When InGa2B2P5 (R3m, rhombohedral) is calculated with M06-SX, the calculated smallest valence-to-conduction band gap at the same k-point is 1.004 eV.

When inverse Heusler Fe2CoSi (F-43m) is calculated with BEEF-vdW, the V/N is 11 Å3/atom.